First-principles data

* NaScB$_{14}$ (Imma): HSE calculated VBM–CBM gap 1.06 eV
* BaRhPd$_2$Ga$_4$ (R$\bar{3}$m): r²SCAN elastic stiffness constant C$_{11}$ 160 GPa, elastic stiffness constant C$_{12}$ 73.5 GPa, elastic stiffness constant C$_{13}$ 47.1 GPa, elastic stiffness constant C$_{33}$ 110 GPa, elastic stiffness constant C$_{44}$ 37.1 GPa, elastic stiffness constant C$_{14}$ -22.3 GPa
* CuHg2GaSe4 (I-4): r²SCAN+rVV10 bulk modulus 62 GPa
* Zn2Sn2As3Sb (C2), -2.4% biaxial strain in the (001) plane: r²SCAN minimum optical phonon frequency ω$_{min}$ at the Γ point (imaginary modes negative) 56.56 cm^-1
* Ba$_3$Sr$_3$P$_3$ICl$_2$ (Cm), -3.6% biaxial strain in the (001) plane: r²SCAN minimum optical phonon frequency ω$_{min}$ at the Γ point (imaginary modes negative) 60.41 cm^-1
* La$_2$YCoIn (P4/mmm): r²SCAN electric field gradient V$_{zz}$ at La 24.2 ×10²¹ V/m², La-site field-gradient asymmetry parameter 0.54, La quadrupolar coupling constant C$_Q$ (absolute value) 121 MHz, highest nuclear quadrupole resonance frequency of lanthanum 25.0 MHz, electric field gradient V$_{zz}$ at Y -10.2 ×10²¹ V/m², Y-site field-gradient asymmetry parameter 0.00
* LaMgMnSnO6 (Pc): r²SCAN+U shifted to the HSE06 gap refractive index n for 589 nm light polarised at 56° to the c axis 2.00, refractive index along the b axis at 589 nm 2.14, refractive index at 589 nm in a direction 24° from the a axis 2.15
* dicobalt carbide (Pnnm): r²SCAN ε$_2$^inter(0.5 eV) 52, ε$_2$^inter(0.75 eV) 48, ε$_2$^inter(1 eV) 35, ε$_2$^inter(1.25 eV) 30, ε$_2$^inter(1.5 eV) 27, ε$_2$^inter(2 eV) 18
* TlCaAsCl$_6$ (P312): HSE calculated E$_g$^dir 4.05 eV, calculated fundamental gap including spin–orbit effects 3.46 eV, calculated E$_g$^dir (with SOC) 3.92 eV
* Sc$_2$Pd (Fd$\bar{3}$m): r²SCAN wavelength at the reflectance minimum 400 nm, R at the reflectance dip 41 %
* LuHfZr$_2$ (Cmmm): HSE (remark: doubtful: it includes the strain energy of another functional's geometry) formation energy 0.18 eV per atom
* Sr$_2$Pt$_3$LiAs$_4$ (P$\bar{4}$m2): GGA-PBEsol volume 19.6 Å³ per atom
* La$_3$FeGaS$_7$ (P6$_3$): r²SCAN average volume of lanthanum atoms by Bader partitioning 20.8 Å3, average volume of iron atoms by Bader partitioning 10.9 Å3, average volume of gallium atoms by Bader partitioning 11.8 Å3, average volume of sulfur atoms by Bader partitioning 27.0 Å3
* Zr$_5$CoZn$_4$ (P4/mmm): r²SCAN + spin-orbit coupling orbital moment of Co for c-axis magnetisation 0.055 Bohr magnetons, local orbital moment on Co for spin quantisation along the a axis 0.056 Bohr magnetons
* LiMnS2 (Pnnm): r²SCAN shifted to the HSE06 gap calculated absorption edge offset above E$_g$ 0.41 eV, direct absorption onset at α = 10 μm⁻¹ 1.93 eV, linear absorption coefficient (direct transitions, 589 nm) 33 per μm, ideal solar conversion efficiency of a 0.5 micron thick PV cell without phonon-assisted absorption 18.1 %
* perfluoronaphthalene (C$_{10}$F$_8$): HSE06+D3(BJ) calculated smallest valence-to-conduction band gap at the same k-point 4.073 eV